## TaBa3N3Cl2 [P6_3cm, #185]
HSE06 hybrid DFT results
calculated electronic band gap: 2.96 eV

## Bi4Pd3Ce3 [I-43d, #220]
LAK results
calculated electronic band gap: 0.25 eV

## CuPt-ordered GaInP2 [R3m, #160], +3% biaxial strain in the (10-10) plane
r2SCANh results
calculated electronic band gap: 1.17 eV
experiment: unstrained Ga0.5In0.5P (CuPt-ordered, R3m): band gap = 1.85 eV (298 K, ordered alloy, smallest gap observed)

## Au2CaGeS2Se2 [C2, #5], -2.4% biaxial strain in the (100) plane
DFT-LDA results
calculated electronic band gap: 1.11 eV